## InVO4 [Cmcm]
r2SCAN+U results
G-modulus: 45 GPa
tensile modulus: 115 GPa

## NaAlSeS [Cc]
r2SCAN shifted to the HSE06 gap results
n(589 nm) at 12° from c: 2.09
nb(589 nm): 2.14
n (λ = 589 nm, E at 31° to a): 2.16

## CsTb5S8 [C2/m]
r2SCAN+rVV10 results
enthalpy of formation: -2.34 eV atom⁻¹

## GaPd2LaGe [P4/nmm]
DFT-r2SCAN results
average QTAIM charge of La: 1.61 e
average QTAIM charge of Pd: -0.83 e
average QTAIM charge of Ga: 0.15 e
average QTAIM charge of Ge: -0.10 e

## HgIn2S4 [Fd-3m], electrons
HSE06 + SOC results
thermopower S with 1e+18 carriers/cm³ at 300 K: -211 μV/K
thermopower S with 1e+19 carriers/cm³ at 300 K: -69 μV/K

## Ru6TiGe6 [P6/mmm]
PET-OMat-S (machine-learned potential) results
enthalpy of formation: -0.13 eV atom⁻¹

## Li2Cs2GeO4 [P-1], absolute temperature 300 K
DFT-r2SCAN results
a-axis lattice thermal conductivity of a single 100 nm grain: 1.1 W/m-K
intragranular κ_lat along the b axis (grain size 100 nm): 0.99 W/m-K
phonon thermal conductivity in the c direction inside one 100 nm grain: 0.68 W/m-K

## GaSb/Cd0.8125Hg0.1875Se interface on Cd0.8125Hg0.1875Se(110)
HSE06 + SOC results
remark: this method failed a lab check: barrier for electrons
conduction-band edge of the second layer above that of the first layer: -0.762 eV

## Cu2LaGe2 [I4/mmm]
DFT-r2SCAN results
volume-normalised absorption cross-section of a small spherical particle in water over 400–700 nm: 15 μm²/μm³
volume-normalised absorption cross-section of a small spherical particle in water over 700–1350 nm: 7.0 μm²/μm³

## SnCoFeHf [F-43m]
DFT-r2SCAN results
hafnium 5d occupation number per atom: 3.3
normalized first moment of the occupied Hf 5d projected density of states about EF: -2.72 eV
iron 3d occupation number per atom: 7.0
normalized first moment of the occupied Fe 3d projected density of states about EF: -1.74 eV
cobalt 3d occupation number per atom: 7.9
normalized first moment of the occupied Co 3d projected density of states about EF: -2.26 eV

## CrLiN2 (111) [I-42d]
DFT-r2SCAN results
surface energy σ: 1.35 J m-2

## Ga3MnSc3 [C2/m]
DFT-r2SCAN results
elastic constant C11: 150 GPa
elastic constant C12: 52.5 GPa
elastic constant C13: 46.4 GPa
elastic constant C22: 136 GPa
elastic constant C23: 62.7 GPa
elastic constant C33: 141 GPa